First-principles data

Task: estimate the HSE06 hybrid DFT result for the 1s core orbital of oxygen in hexagonal SrTa4O11 (space group P6322, hexagonal).
Answer: core-electron binding energy (CEBE) measured from the VB top 526.43 eV

Q: What does r2SCAN meta-GGA give for the 3d core orbital of germanium in cristobalite-like GeSe2 (space group I-42d, tetragonal) (reference: germanium, in space group 227)?
A: The core-electron binding energy (CEBE) measured from the VB top is 29.82 eV, the core-level shift (CLS) is 0.46 eV, the initial-state contribution to the binding energy shift is 0.17 eV and the screening contribution to the core-level shift is 0.29 eV.

Q: What does HSE06 hybrid DFT give for the 1s core orbital of oxygen in α-Zn3V2O8?
A: The core-electron binding energy (CEBE) measured from the VB top is 526.83 eV.

Q: What does HSE06 hybrid DFT give for the 1s core orbital of oxygen in corundum-type Mg4Nb2O9?
A: The core-electron binding energy (CEBE) measured from the VB top is 526.43 eV.